First-principles data

Ba3Ag9Ga2 (Immm) was studied in r²SCAN, where its energy above the ground-state hull equals 78 meV atom⁻¹, its cohesion energy equals 2.87 eV atom⁻¹, its electronic density of states at the Fermi level N(E_F) equals 0.48 per eV per atom, its band value of the electronic specific heat coefficient equals 16.0 mJ/(mol K²) and its ρ equals 7.50 g/cm3. MgCuSn (P63mc) was studied in r²SCAN, where its energy above the ground-state hull equals 94 meV atom⁻¹, its cohesion energy equals 3.05 eV atom⁻¹, its electronic density of states at the Fermi level N(E_F) equals 0.45 per eV per atom, its band value of the electronic specific heat coefficient equals 3.21 mJ/(mol K²), its ρ equals 5.89 g/cm3 and its SOC-corrected formation energy equals -0.095 eV atom⁻¹.